Computed values

GGA-PBE run on monoclinic Nb2TaN3 (No. 8) finished: cell volume V (Z = 2) = 131.9 Å³
PET-MAD-S 1.6 (machine-learned potential) run on orthorhombic MoTiGe2Si2 (No. 22) finished: cell volume V (24 atoms) = 343.7 Å³
HSE06 hybrid DFT run on orthorhombic AgLaCaS2Se (No. 63) finished: cell volume V = 606.7 Å³, number of formula units Z = 4
PBE+U run on rhombohedral CoMnV2As2 (No. 160) finished: cell volume V (hexagonal axes) = 254.9 Å³, number of formula units Z = 3
SCAN run on tetragonal Ga2AgW (No. 123) finished: cell volume V = 61.43 Å³, number of formula units Z = 1, volume per atom = 15.36 Å³
PBE+U run on monoclinic VAgLi2F6 (No. 14) finished: cell volume V = 249.4 Å³, number of formula units Z = 2, volume per atom = 12.47 Å³
PET-OMat-S (machine-learned potential) run on trigonal CrV6Ge (No. 143) finished: cell volume V (Z = 3) = 318.3 Å³
r2SCAN meta-GGA run on tetragonal Sn2RhNiLa (No. 129) finished: cell volume V = 209.0 Å³, number of formula units Z = 2
GGA-PBEsol run on trigonal AgScTe2 (No. 156) finished: cell volume V (4 atoms) = 112.0 Å³, volume per atom = 28.01 Å³
r2SCAN meta-GGA run on trigonal ZrDy2N3 (No. 164) finished: cell volume V = 81.36 Å³, number of formula units Z = 1, volume per atom = 13.56 Å³
DFT-LDA run on SnGeO4 (Cmmm) finished: cell volume V = 126.5 Å³, number of formula units Z = 2, volume per atom = 10.54 Å³
GGA-PBEsol run on IrCoAl2 (I4/mmm) finished: cell volume V (Z = 4) = 200.2 Å³
r2SCAN+rVV10 run on tetragonal InAgAuNi (No. 119) finished: cell volume V = 128.5 Å³, number of formula units Z = 2
PBEsol+SOC run on rock-salt HgTe (Fm-3m) finished: cell volume V = 215.2 Å³, number of formula units Z = 4, volume per atom = 26.90 Å³
r2SCAN meta-GGA run on orthorhombic TaCsB2O6 (No. 38) finished: cell volume V = 292.4 Å³, number of atoms in the cell = 20
GGA-PBEsol run on hexagonal tungsten carbide (No. 187) finished: cell volume V (Z = 1) = 20.57 Å³
r2SCAN meta-GGA run on orthorhombic Zn2Ag3Ca (No. 65) finished: cell volume V (Z = 2) = 229.4 Å³
MACE-MPA-0 (machine-learned potential) run on SrMg5P4 (P-3m1) finished: cell volume V (10 atoms) = 213.3 Å³, volume per atom = 21.33 Å³
r2SCAN+rVV10 run on monoclinic AuAg3I8 (No. 12) finished: cell volume V = 818.4 Å³, number of atoms in the cell = 24, volume per atom = 34.10 Å³
r2SCAN meta-GGA run on zinc blende palladium hydride finished: cell volume V (Z = 4) = 74.88 Å³
r2SCAN meta-GGA run on Zr5Ni2Pt3In3Sb2 (C2) finished: cell volume V (Z = 2) = 621.9 Å³, volume per atom = 20.73 Å³
GGA-PBE run on B2 ZnAu finished: cell volume V = 32.38 Å³, number of atoms in the cell = 2, volume per atom = 16.19 Å³
HISS run on orthorhombic Mo2Sc4AsTe (No. 65) finished: cell volume V (Z = 2) = 339.3 Å³
r2SCAN meta-GGA run on Y3LuGa2B2 (Cm) finished: cell volume V = 316.6 Å³, number of atoms in the cell = 16, volume per atom = 19.79 Å³
r2SCAN meta-GGA run on hexagonal Ir6MnNb (No. 187) finished: cell volume V (8 atoms) = 115.5 Å³, volume per atom = 14.44 Å³
r2SCAN meta-GGA run on MgPd5P2 (Immm) finished: cell volume V (Z = 2) = 252.3 Å³
HSE06 hybrid DFT run on ScZrSi2P2 (P4mm) finished: cell volume V (6 atoms) = 102.5 Å³
rVV10 run on trigonal PtZr2S6 (No. 164) finished: cell volume V (Z = 1) = 195.9 Å³
rVV10 run on trigonal Nb2W2SeS3Te4 (No. 156) finished: cell volume V = 283.4 Å³, number of atoms in the cell = 12, volume per atom = 23.62 Å³
PET-OMat-S (machine-learned potential) run on monoclinic InSc3Y2As6 (No. 8) finished: cell volume V = 544.3 Å³, number of formula units Z = 2
vdW-DF-C09 run on rock salt cesium chloride finished: cell volume V (Z = 4) = 319.6 Å³, volume per atom = 39.96 Å³
rev-vdW-DF2 run on rhombohedral SrPbAsBr (No. 160) finished: cell volume V (hexagonal axes) = 387.8 Å³, number of formula units Z = 3